Simulation summary

According to PBEsol+SOC, CoS3Ti2 (space group P6_322, No. 182) (remark: not the ground state; doubtful: it includes the strain energy of another functional's geometry) has an energy of mixing from TiS and CoS in the P63/mmc structure of 138.0 meV/atom.